First-principles data

PrAgSn (P63mc), holes
functional: r²SCAN+SOC
remark: The undoped crystal's own electrons and holes change the coefficient by 10 μV/K or more up to 10²⁰ per cm³ at 300 K, up to 10²⁰ at 600 K and up to 10²⁰ at 900 K, and the second set's often at heavier doping and lower temperature too. Those values, of which some even have their sign reversed, hang on the overlap, and on giving electrons and holes the same relaxation time. r2SCAN can close a real gap. In the DFT code and without spin-orbit coupling, HSE06 gives these bands no gap
Seebeck coefficient at room temperature and a carrier concentration of 1e+18 cm⁻³: -21 μV/K
Seebeck coefficient at room temperature and a carrier concentration of 1e+19 cm⁻³: -21 μV/K
Seebeck coefficient at room temperature and a carrier concentration of 1e+20 cm⁻³: -18 μV/K
Seebeck coefficient at room temperature and a carrier concentration of 1e+21 cm⁻³: 19 μV/K

Be2GeN4Si (I-4, no. 82)
functional: r²SCAN
bulk-to-shear modulus ratio: 1.31
longitudinal wave velocity: 10.4 km/s
transverse sound velocity: 6.41 km/s
average sound speed v_avg: 7.07 km/s
ΘD: 1022 K
κ_min: 3.0 W/m-K

Al4N2PSb (Pm), +1.5% uniaxial strain along [001]
functional: GGA-PBEsol
largest Sb–ligand distance in the first coordination shell: 2.643 Å
mean transverse normal strain: -0.440 %

TeZr2(100) slab (Pnma, no. 62), terminated by Te over Zr and Zr
functional: r²SCAN
surface energy: 0.97 J/m2

Ge3NiY (Cmmm, no. 65)
functional: RPBE
atomic volume: 18.8 A^3/atom

double perovskite CaMnO6Ti2 (P4_2mc, no. 105)
functional: r²SCAN+U
u_rms,∥c(O, 298 K): 0.076 Å
rms thermal displacement of O atoms normal to the c axis at 298 K: 0.076 Å

cubic GaSb(110)/cubic CuI(110)
functional: r²SCAN+rVV10
interfacial separation energy per unit area: 0.82 J/m2
shortest cross-interface distance d_min: 2.48 Å
interface dipole barrier: 0.03 eV

BaMo2NiO8 (R-3, no. 148), at 600 K
functional: r²SCAN+U
κph: 1.1 W/m-K
kL (no isotope scattering): 1.1 W/m-K
lattice thermal conductivity κL for 100 nm grains: 1.0 W/m-K
lattice thermal diffusivity (D_lat): 0.40 mm²/s
CV/V: 2.66 MJ/(m³ K)
anharmonic phonon line width in % of frequency (heat-capacity-weighted average): 7.9

Co3Ni4V (I4/mmm, no. 139)
functional: r²SCAN
g(EF): 0.69 per eV per atom

pyrochlore F6Hg2Ni2S
functional: r²SCAN+U
linear pressure coefficient of Eg: 45.9 meV/GPa
computed bandgap volume deformation potential αV: -4.79 eV
computed dE_g^dir/d ln V: -4.79 eV
log-log slope of magnetic moment versus volume: 0.02
bulk modulus: 104 GPa

Au2BaP4 (Fddd, no. 70)
functional: r²SCAN+SOC
remark: The undoped crystal's own electrons and holes change the coefficient by 10 μV/K or more up to 10¹⁸ per cm³ at 600 K and up to 10¹⁹ at 900 K, and the second set's often at heavier doping and lower temperature too. Those values hang on the gap, and on giving electrons and holes the same relaxation time. r2SCAN usually makes a gap too narrow. HSE06 gives these bands a gap of 0.74 eV
Sc (undoped, 300 K): -1045 μV/K
Sc (undoped, 600 K): -628 μV/K
Sc (undoped, 900 K): -472 μV/K

Ba2Pu2O7 (Imma)
functional: r²SCAN
closest Pu–O contact distance: 2.02 Å
closest Ba–O contact distance: 2.56 Å

Tl2Cr2USe6 (C2/m)
functional: r²SCAN+rVV10
distance to the convex hull: 29 meV atom⁻¹
cohesive energy per atom: 4.05 eV atom⁻¹
D_calc: 6.97 g/cm³
formation energy per atom including spin-orbit coupling: -0.899 eV atom⁻¹

BiLa5Ni2 (I4/mcm, no. 140)
functional: r²SCAN
μ_0M_s: 0.034 T
spin polarization of the density of states at the Fermi level: 1 %

SSc2Se2 (C2/m, no. 12), S-on-Se antisite, in the growth that favours it most
functional: r²SCAN with HSE06 band edges
formation energy in the 0 charge state with the Fermi level at the valence band maximum: 0.06 eV

WTe2 (Pmn21)
functional: r²SCAN+SOC
remark: The undoped crystal's own electrons and holes change the coefficient by 10 μV/K or more up to 10²⁰ per cm³ at 300 K, up to 10²¹ at 600 K and up to 10²¹ at 900 K, and the second set's often at heavier doping and lower temperature too. Those values, of which some even have their sign reversed, hang on the overlap, and on giving electrons and holes the same relaxation time. r2SCAN can close a real gap. HSE06 gives these bands no gap
Sc (undoped, 300 K): -11 μV/K
Sc (undoped, 600 K): -6 μV/K
Sc (undoped, 900 K): -1 μV/K

C10H16N4O4 (P2_1/c, no. 14), at 2 GPa
functional: rVV10
lowest optical phonon frequency at Γ (imaginary shown as negative): 22.19 1/cm

Al2Fe3Si (P-3m1, no. 164)
functional: GGA-PBEsol
c13: 107.9 GPa
c33: 421.4 GPa
c44: 116.7 GPa
maximum local spin moment: 0.369 μB
Hill-averaged Poisson ratio: 0.248
longitudinal sound speed in the polycrystalline material: 7.851 km/s

CoCu5Pt (R3m, no. 160), +2.4% biaxial strain in the (0001) plane
functional: PBEsol+DMFT
computed energy band gap: 0.00 eV

V4AlSnC2 (P-6m2)
functional: r²SCAN
number of electrons in occupied 3d states per V atom: 3.9
EF-referenced center of mass of the occupied V 3d partial DOS: -2.58 eV
number of electrons in occupied 3p states per Al atom: 2.3
EF-referenced center of mass of the occupied Al 3p partial DOS: -3.25 eV
number of electrons in occupied 5s states per Sn atom: 1.4
EF-referenced center of mass of the occupied Sn 5s partial DOS: -8.37 eV

amorphous Al2O3, Pd on Al's site
functional: HSE
remark: this method failed its lab check; a learned potential made the glass
standard deviation of the (+1/0) trap level above EV among sites: 0.34 eV
standard deviation of the (0/-1) trap level above EV among sites: 0.49 eV
standard deviation of the (-1/-2) trap level above EV among sites: 0.67 eV
standard deviation of the (-2/-3) trap level above EV among sites: 0.59 eV
standard deviation of the (-1/-3) trap level above EV among sites: 0.47 eV

Al3B2GaN6 (P3m1, no. 156), at 5 GPa
functional: r²SCAN
CBM effective mass: 0.42 m_e

BaMgO2 (P4/nmm, no. 129), N-on-O substitution, site 2c at 0.25 0.25 0.66
functional: r²SCAN with HSE06 band edges
(+/0) thermodynamic transition level above the valence band edge: 1.09 eV
donor ionization energy (+/0): 3.10 eV
acceptor ionization energy (0/-): 2.52 eV
(0/-) thermodynamic transition level below the conduction band edge: 1.67 eV

HfO3Sn (R-3, no. 148)
functional: r²SCAN+rVV10
in-plane (ab) electron effective mass: 0.92 m_e
conduction-band effective mass along c: 2.2 m_e